{"formula": "triclinic PdTi6N", "sg": "#2", "xc": "r2SCAN meta-GGA", "titanium 3d occupation number per atom": 2.8, "occupied Ti 3d band center relative to the Fermi level [eV]": -1.48, "palladium 4d occupation number per atom": 9.1, "occupied Pd 4d band center relative to the Fermi level [eV]": -4.09, "nitrogen 2p occupation number per atom": 4.1, "occupied N 2p band center relative to the Fermi level [eV]": -5.42}
{"formula": "tetragonal Pt6NbY", "sg": "#123", "xc": "r2SCAN meta-GGA", "volume per atom [Å3/atom]": 16.4}
{"formula": "orthorhombic BaBeC2N4", "sg": "#62", "xc": "r2SCAN+rVV10", "E_hull (compound itself excluded from the hull) [meV per atom]": 19}
{"formula": "cubic GaZnMgCa", "sg": "#216", "xc": "r2SCAN meta-GGA", "enthalpy of formation [eV per atom]": -0.29}